formula  symmetry  system  functional  result
Pd2Ni3In2  C2/m  +4.5% shear strain between [100] and [010]  vdW-DF-cx  electronic DOS in a window of about ±0.2 eV centered on the Fermi energy 0.718 states/eV per atom
Sc2NiCu6  C2/m, No. 12  (0 0 1) facet, 11.2 Å slab  r2SCAN+rVV10  electronic DOS in a window of about ±0.2 eV centered on the Fermi energy 0.550 states/eV per atom
B19 WIr  -  (0 0 1) facet, 14.4 Å slab  LDA (VWN)  electronic DOS in a window of about ±0.2 eV centered on the Fermi energy 0.804 states/eV per atom
NdIrP  I41md, No. 109  -  PBEsol+SOC  electronic DOS in a window of about ±0.2 eV centered on the Fermi energy 1.994 states/eV per atom; highest spin magnetic moment among all atomic sites 2.898 Bohr magnetons; maximum absolute site-resolved orbital moment m_orb 1.974 Bohr magnetons
CaPtAuIn  R3m, No. 160  -  DFT (r2SCAN)  electronic DOS in a window of about ±0.2 eV centered on the Fermi energy 0.414 states/eV per atom; mean Fermi speed 8.006 10⁵ m/s; direction-averaged ωp 6.158 eV; free-carrier plasma energy in the ab plane 6.935 eV; intraband plasma energy for polarisation parallel to the c axis 4.193 eV; directionally averaged resistivity–mean free path product 12.15 10⁻¹⁶ Ω m²
Ni3InSn3  Cm, No. 8  -  hybrid DFT (HSE06)  electronic DOS in a window of about ±0.2 eV centered on the Fermi energy 0.351 states/eV per atom
Si5C  I-4m2  +2.25% biaxial strain in the (001) plane, other dimensions held  GFN1-xTB (tight binding)  electronic DOS in a window of about ±0.2 eV centered on the Fermi energy 0.049 states/eV per atom; strain energy per atom 13.78 meV/atom; average of the two in-plane principal stresses (tension taken as positive) 5.307 GPa
MgPd5In2  I4/mmm, No. 139  -  DFT-PBEsol  electronic DOS in a window of about ±0.2 eV centered on the Fermi energy 0.362 states/eV per atom; elastic constant C11 242.6 GPa; elastic constant C12 55.57 GPa; elastic constant C13 123.2 GPa; elastic constant C33 201.5 GPa; elastic constant C44 68.82 GPa